[r2SCAN] cubic lead titanate, (310)-oriented surface, terminated by a half-occupied layer of O over PbTiO: half the trace of the mean surface stress tensor (tensile positive) = 1.5 N/m